DFT results

Calculations on CaLaPd4Ga2 (space group P-6m2) with DFT (r2SCAN) yield a CIE L* of 74, an a* coordinate in CIELAB color space of 9, a b* of 7 and a C* (CIELAB color) of 11.
With r2SCAN+rVV10, we obtain for ReOBr4 (space group I4/m) a CIE L* of 72, an a* coordinate in CIELAB color space of -3, a b* of 21 and a C* (CIELAB color) of 21.
Calculations on Zr2As (space group P-62m) with DFT (r2SCAN) yield a CIE L* of 82, an a* coordinate in CIELAB color space of -3, a b* of 18 and a C* (CIELAB color) of 18.
Calculations on Sr2MgNi4Sn3 (space group P-4m2) with DFT (r2SCAN) yield a CIE L* of 78, an a* coordinate in CIELAB color space of 2, a b* of 8 and a C* (CIELAB color) of 9.
Calculations on Tb12Re5C15 (space group P-62m) with DFT (r2SCAN) yield a CIE L* of 71, an a* coordinate in CIELAB color space of 1, a b* of 0.00 and a C* (CIELAB color) of 1.
Calculations on Sc2Rh2Ga3 (space group C2/m) with DFT (r2SCAN) yield a CIE L* of 74, an a* coordinate in CIELAB color space of 2, a b* of 1 and a C* (CIELAB color) of 2.
With r2SCAN+rVV10, we obtain for Ba2RhPdBi4 (space group Amm2) a CIE L* of 73, an a* coordinate in CIELAB color space of 3, a b* of 3 and a C* (CIELAB color) of 4.
Calculations on La3Pt4Ge4 (space group Immm) with DFT (r2SCAN) yield a CIE L* of 68, an a* coordinate in CIELAB color space of 5, a b* of 1 and a C* (CIELAB color) of 6.
With DFT (r2SCAN), we obtain for Sc2Zn6Sn3 (space group P-62m) a CIE L* of 84, an a* coordinate in CIELAB color space of 1, a b* of 0.00 and a C* (CIELAB color) of 1.
Calculations on YIrAl (space group Pbcm) with DFT (r2SCAN) yield a CIE L* of 77, an a* coordinate in CIELAB color space of -1, a b* of 4 and a C* (CIELAB color) of 4.
With DFT (r2SCAN), we obtain for HfTa2Nb (space group Immm) a CIE L* of 75, an a* coordinate in CIELAB color space of 11, a b* of 7 and a C* (CIELAB color) of 13.
Calculations on Chevrel-phase YMo6Se8 with DFT (r2SCAN) yield a CIE L* of 72, an a* coordinate in CIELAB color space of 0.00, a b* of 1 and a C* (CIELAB color) of 1.
Calculations on WRh6Pt (space group C2/m) with DFT (r2SCAN) yield a CIE L* of 88, an a* coordinate in CIELAB color space of 1, a b* of 2 and a C* (CIELAB color) of 2.
Calculations on YCoB4 (space group I4/mmm) with DFT (r2SCAN) yield a CIE L* of 76, an a* coordinate in CIELAB color space of 1, a b* of 7 and a C* (CIELAB color) of 8.
Calculations on LaPd5Ga2 (space group Immm) with DFT (r2SCAN) yield a CIE L* of 81, an a* coordinate in CIELAB color space of -1, a b* of 0.00 and a C* (CIELAB color) of 1.
Calculations on MgPd3B (space group Cc) with DFT (r2SCAN) yield a CIE L* of 76, an a* coordinate in CIELAB color space of 2, a b* of 2 and a C* (CIELAB color) of 3.
Calculations on LaPt2GaGe (space group P4/nmm) with DFT (r2SCAN) yield a CIE L* of 74, an a* coordinate in CIELAB color space of 5, a b* of 4 and a C* (CIELAB color) of 6.
With DFT (r2SCAN), we obtain for La2Pd4AgGe3 (space group P-4m2) a CIE L* of 74, an a* coordinate in CIELAB color space of 0.00, a b* of 6 and a C* (CIELAB color) of 6.
With r2SCAN+rVV10, we obtain for ZrSnSe4 (space group Pmn2_1) a CIE L* of 62, an a* coordinate in CIELAB color space of 4, a b* of -1 and a C* (CIELAB color) of 4.
With DFT (r2SCAN), we obtain for Zr6ON (space group P-31c) a CIE L* of 77, an a* coordinate in CIELAB color space of 0.00, a b* of 1 and a C* (CIELAB color) of 1.
Calculations on Pd2InGa2 (space group P-3m1) with DFT (r2SCAN) yield a CIE L* of 81, an a* coordinate in CIELAB color space of -2, a b* of 2 and a C* (CIELAB color) of 3.
Calculations on Pt2IrTe6 (space group C2/m) with r2SCAN+rVV10 yield a CIE L* of 72, an a* coordinate in CIELAB color space of 1, a b* of 0.00 and a C* (CIELAB color) of 1.
Calculations on Sc4NIBr4 (space group C2/m) with r2SCAN+rVV10 yield a CIE L* of 60, an a* coordinate in CIELAB color space of 6, a b* of 12 and a C* (CIELAB color) of 13.
With DFT (r2SCAN), we obtain for Ti3Cu4In (space group P4/mmm) a CIE L* of 74, an a* coordinate in CIELAB color space of 2, a b* of 7 and a C* (CIELAB color) of 8.